At the the study of adsorption in BEEF-vdW (on RPBE's structures) level, the (001) facet of LaPt₅Ge₂ in No. 139 (slab: large) shows a spread of the adsorption energy of CO over BEEF-vdW's ensemble of 0.07 eV.